Computed values

Compound  Symmetry  Method  G-modulus [GPa]  E-modulus [GPa]
Ca2Pt2Al  Fdd2  r2SCAN  36  95
Tl4PbTeBr8  I-4  r2SCAN+rVV10  7  19